PdLi<sub>2</sub>P<sub>2</sub>O<sub>7</sub> (space group Imma) | r2SCAN meta-GGA | S<sub>vib</sub> at 50 K 14 J/(mol K) | S<sub>vib</sub> at 100 K 44 J/(mol K) | S<sub>vib</sub> at 200 K 118 J/(mol K) | S<sub>vib</sub> at 298 K 185 J/(mol K) | S<sub>vib</sub> at 600 K 346 J/(mol K) | S<sub>vib</sub> at 1000 K 485 J/(mol K)
PdBaS<sub>2</sub> (space group Cmcm) | r2SCAN+rVV10 | S<sub>vib</sub> at 50 K 21.2 J/(mol K) | S<sub>vib</sub> at 100 K 54.0 J/(mol K) | S<sub>vib</sub> at 200 K 106.0 J/(mol K) | S<sub>vib</sub> at 298 K 141.6 J/(mol K) | S<sub>vib</sub> at 600 K 208.8 J/(mol K) | S<sub>vib</sub> at 1000 K 259.2 J/(mol K)
HoCr6Ge6 (space group Amm2) | r2SCAN meta-GGA | S<sub>vib</sub> at 50 K 31 J/(mol K) | S<sub>vib</sub> at 100 K 125 J/(mol K) | S<sub>vib</sub> at 200 K 294 J/(mol K) | S<sub>vib</sub> at 298 K 411 J/(mol K) | S<sub>vib</sub> at 600 K 629 J/(mol K) | S<sub>vib</sub> at 1000 K 793 J/(mol K)
Ga<sub>2</sub>Cu<sub>3</sub>CaSb<sub>2</sub>O<sub>12</sub> (space group Pn-3) | r2SCAN meta-GGA | S<sub>vib</sub> at 50 K 14 J/(mol K) | S<sub>vib</sub> at 100 K 74 J/(mol K) | S<sub>vib</sub> at 200 K 226 J/(mol K) | S<sub>vib</sub> at 298 K 362 J/(mol K) | S<sub>vib</sub> at 600 K 660 J/(mol K) | S<sub>vib</sub> at 1000 K 902 J/(mol K)
CoCa<sub>4</sub>O<sub>6</sub> (space group R-3c) | r2SCAN+U | S<sub>vib</sub> at 50 K 7 J/(mol K) | S<sub>vib</sub> at 100 K 38 J/(mol K) | S<sub>vib</sub> at 200 K 126 J/(mol K) | S<sub>vib</sub> at 298 K 207 J/(mol K) | S<sub>vib</sub> at 600 K 376 J/(mol K) | S<sub>vib</sub> at 1000 K 510 J/(mol K)
SnMnNi<sub>2</sub>O<sub>6</sub> (space group R3) | r2SCAN+U | S<sub>vib</sub> at 50 K 5 J/(mol K) | S<sub>vib</sub> at 100 K 29 J/(mol K) | S<sub>vib</sub> at 200 K 98 J/(mol K) | S<sub>vib</sub> at 298 K 164 J/(mol K) | S<sub>vib</sub> at 600 K 312 J/(mol K) | S<sub>vib</sub> at 1000 K 433 J/(mol K)
AgBa<sub>2</sub>NaO<sub>4</sub> (space group P4/mmm) | r2SCAN meta-GGA | S<sub>vib</sub> at 50 K 20.8 J/(mol K) | S<sub>vib</sub> at 100 K 68.8 J/(mol K) | S<sub>vib</sub> at 200 K 155.2 J/(mol K) | S<sub>vib</sub> at 298 K 220.8 J/(mol K) | S<sub>vib</sub> at 600 K 349.6 J/(mol K) | S<sub>vib</sub> at 1000 K 448.8 J/(mol K)
AlGaNiO<sub>4</sub> (space group Imma) | r2SCAN+U | S<sub>vib</sub> at 50 K 2.1 J/(mol K) | S<sub>vib</sub> at 100 K 15.4 J/(mol K) | S<sub>vib</sub> at 200 K 57.4 J/(mol K) | S<sub>vib</sub> at 298 K 100.1 J/(mol K) | S<sub>vib</sub> at 600 K 200.9 J/(mol K) | S<sub>vib</sub> at 1000 K 284.2 J/(mol K)
ULu<sub>6</sub>O<sub>12</sub> (space group R-3) | r2SCAN meta-GGA | S<sub>vib</sub> at 50 K 38 J/(mol K) | S<sub>vib</sub> at 100 K 124 J/(mol K) | S<sub>vib</sub> at 200 K 291 J/(mol K) | S<sub>vib</sub> at 298 K 431 J/(mol K) | S<sub>vib</sub> at 600 K 724 J/(mol K) | S<sub>vib</sub> at 1000 K 956 J/(mol K)
MnSc2O4 (space group Fd-3m) | r2SCAN+U | S<sub>vib</sub> at 50 K 4.2 J/(mol K) | S<sub>vib</sub> at 100 K 22.4 J/(mol K) | S<sub>vib</sub> at 200 K 74.2 J/(mol K) | S<sub>vib</sub> at 298 K 122.5 J/(mol K) | S<sub>vib</sub> at 600 K 228.9 J/(mol K) | S<sub>vib</sub> at 1000 K 314.3 J/(mol K)
ZnMnO(PO4) (space group C2/c) | r2SCAN+U | S<sub>vib</sub> at 50 K 12.0 J/(mol K) | S<sub>vib</sub> at 100 K 40.0 J/(mol K) | S<sub>vib</sub> at 200 K 97.6 J/(mol K) | S<sub>vib</sub> at 298 K 147.2 J/(mol K) | S<sub>vib</sub> at 600 K 257.6 J/(mol K) | S<sub>vib</sub> at 1000 K 352.0 J/(mol K)
BeSnN2 (space group Pna21) | r2SCAN meta-GGA | S<sub>vib</sub> at 50 K 2.8 J/(mol K) | S<sub>vib</sub> at 100 K 11.6 J/(mol K) | S<sub>vib</sub> at 200 K 32.8 J/(mol K) | S<sub>vib</sub> at 298 K 54.4 J/(mol K) | S<sub>vib</sub> at 600 K 109.2 J/(mol K) | S<sub>vib</sub> at 1000 K 156.0 J/(mol K)
Zr2FePdBi2 (space group I-42d) | r2SCAN meta-GGA | S<sub>vib</sub> at 50 K 23.4 J/(mol K) | S<sub>vib</sub> at 100 K 75.6 J/(mol K) | S<sub>vib</sub> at 200 K 159.0 J/(mol K) | S<sub>vib</sub> at 298 K 214.8 J/(mol K) | S<sub>vib</sub> at 600 K 316.8 J/(mol K) | S<sub>vib</sub> at 1000 K 392.4 J/(mol K)
Hg(NH<sub>2</sub>)Cl (mercuric amidochloride) (space group Pmma) | r2SCAN+rVV10 | S<sub>vib</sub> at 50 K 23.5 J/(mol K) | S<sub>vib</sub> at 100 K 51.0 J/(mol K) | S<sub>vib</sub> at 200 K 89.0 J/(mol K) | S<sub>vib</sub> at 298 K 116.0 J/(mol K) | S<sub>vib</sub> at 600 K 174.0 J/(mol K) | S<sub>vib</sub> at 1000 K 224.5 J/(mol K)
Cr<sub>3</sub>FeMn<sub>2</sub>O<sub>8</sub> (space group R-3m) | r2SCAN+U | S<sub>vib</sub> at 50 K 8 J/(mol K) | S<sub>vib</sub> at 100 K 41 J/(mol K) | S<sub>vib</sub> at 200 K 136 J/(mol K) | S<sub>vib</sub> at 298 K 227 J/(mol K) | S<sub>vib</sub> at 600 K 434 J/(mol K) | S<sub>vib</sub> at 1000 K 605 J/(mol K)
SiAsTe<sub>3</sub> (space group R-3) | r2SCAN+rVV10 | S<sub>vib</sub> at 50 K 38.0 J/(mol K) | S<sub>vib</sub> at 100 K 90.0 J/(mol K) | S<sub>vib</sub> at 200 K 160.5 J/(mol K) | S<sub>vib</sub> at 298 K 206.0 J/(mol K) | S<sub>vib</sub> at 600 K 290.0 J/(mol K) | S<sub>vib</sub> at 1000 K 353.5 J/(mol K)